DFT results

r²SCAN run on In₂Ga₂PAs₃ (space group #216) finished: unit-cell volume = 1596 Å³, number of formula units Z = 8